According to r2SCAN, with HSE06's ε∞, O12YZr5 (P1) has a static εr of 25.0. At the r2SCAN level, Zn(OH)F (Pnma) shows a static εr of 7.9. At the r2SCAN+U and HSE06 level, Ca2MnO7V (Cm) shows a static εr of 9.8. At the PBEsol level, Cd5MgS4Se2 (Cm) (remark: doubtful) shows a static εr of 9.4. At the r2SCAN level, Sr2Ge (Fm-3m) shows a static εr of 16.2. At the r2SCAN level, K3LuO8P2 (P2_1/m) shows a static εr of 8.0. At the PBEsol level, ordered InAl0.5Ga0.5BP3 (P1) (remark: doubtful) shows a static εr of 13.2. According to r2SCAN and r2SCAN+rVV10, MgBeTe2 (Pmn21) has a static εr of 8.1. According to r2SCAN, N14P8Sr (Cmcm) has a static εr of 8.7. At the r2SCAN level, As2AuCs4Cu (C2/m) (under 2 GPa pressure) (remark: doubtful) shows a static εr of 11.5. At the r2SCANh level, Ca4F8N9Na3 (C2/m) shows a static εr of 5.7. At the PBEsol level, InLiO2 (R-3m) shows a static εr of 27.5.